| formula | method | spin magnetic moment μS on the titanium atom [Bohr magnetons] |
|---|---|---|
| γ-AlTi | r2SCAN+rVV10 | 0.31 |
| Ti2LiO4 spinel | rVV10 | 0.00 |